Calculated properties

formula  symmetry  method  result
Ba4SO3  Pm-3m  MACE-MPA-0 (machine-learned potential)  unit cell volume (8 atoms) 202.2 Å³
Co₄InAlB₄  Cmmm  PET-OMat-S (machine-learned potential)  volume of the conventional unit cell 194.5 Å³; number of formula units Z 2
MgZrPdHg  F4̄3m  vdW-DF-cx  unit cell volume 294.5 Å³; number of atoms in the cell 16
calcium metagermanate perovskite  Pnma  MACE-MPA-0 (machine-learned potential)  cell volume (Z = 4) 215.5 Å³
Ba3ZnO4  Cmmm  PBEsol+U  volume of the unit cell 299.2 Å³; number of formula units Z 2
TiO2-II  Pbcn  MS1  cell volume 124.7 Å³; number of formula units Z 4; volume per atom 10.39 Å³
platinum ditelluride  P3̄m1  rev-vdW-DF2  unit-cell volume 75.25 Å³; number of atoms in the cell 3
HfSiC2  P63mc  DFT-PBE  cell volume (8 atoms) 104.8 Å³
Au2I3Cl  P-1  r2SCAN+rVV10  volume of the unit cell 403.2 Å³; number of formula units Z 2
calcite-type gallium borate  -  DFT-PBEsol  unit-cell volume (hexagonal axes) 258.6 Å³; number of formula units Z 6
rubidium germanium bromide  R3c  DFT-r2SCAN  cell volume (hexagonal axes) 1090 Å³; number of atoms in the cell 30
AlYAg₂  Fm3̄m  DFT-PBEsol  cell volume V (Z = 4) 305.7 Å³
defect chalcopyrite cadmium thiogallate  I4̄  DFT (LDA)  conventional cell volume (14 atoms) 297.3 Å³
CaYSe₂  Fd3̄m  DFT-PBEsol  unit cell volume 1528 Å³; number of formula units Z 16; volume per atom 23.87 Å³
Ca₂BiInS₅  Cmc2₁  DFT-HSE06  volume of the conventional unit cell 848.5 Å³; number of atoms in the cell 36; volume per atom 23.57 Å³
B1 cesium hydride  -  DFT-PBEsol  unit cell volume (Z = 4) 243.7 Å³; volume per atom 30.47 Å³
Fe9Au2Ga10  C2/m  DFT-PBE  unit-cell volume 597.2 Å³; number of formula units Z 2
Bi₄TeS₅  Cm  r2SCAN+rVV10  unit cell volume 557.0 Å³; number of formula units Z 2; volume per atom 27.85 Å³
BeSnP2  I-42d  r2SCAN+rVV10  cell volume (Z = 4) 315.4 Å³; volume per atom 19.71 Å³
La₇In  Fm3̄m  DFT-r2SCAN  unit cell volume (32 atoms) 1092 Å³
beta-rhenium tetrachloride  -  r2SCAN+rVV10  volume of the unit cell (20 atoms) 474.8 Å³
MnBN2  P-6m2  rVV10  unit-cell volume 50.63 Å³; number of formula units Z 1
Ag₂In₃  P4/mbm  PET-OMat-S (machine-learned potential)  unit cell volume (Z = 2) 237.7 Å³
ZrTaNb  P3m1  WC  cell volume 56.79 Å³; number of formula units Z 1
BaSe₂O₆  R3  SevenNet-0+D3(BJ) (machine-learned potential)  unit-cell volume (hexagonal axes, Z = 3) 631.7 Å³
Ag2CuHgCl6  P1  r2SCAN+rVV10  cell volume (10 atoms) 228.8 Å³; volume per atom 22.88 Å³
TaPO  P2₁/c  DFT-PBE  cell volume 174.3 Å³; number of formula units Z 4
K₃Tl₃ZrO₈  R3̄m  DFT-r2SCAN  conventional cell volume (hexagonal axes) 743.0 Å³; number of formula units Z 3
NaCdCl₃  Pm3̄m  MACE-MPA-0 (machine-learned potential)  unit cell volume 142.5 Å³; number of formula units Z 1
SiTa  I4̄m2  DFT (LDA)  volume of the unit cell (Z = 2) 64.43 Å³; volume per atom 16.11 Å³
orthorhombic MgGeN2  Pna21  PET-OMat-S (machine-learned potential)  unit cell volume (Z = 4) 193.4 Å³
InGaAlSb₃  P3m1  PBE+D3  conventional cell volume 188.6 Å³; number of atoms in the cell 6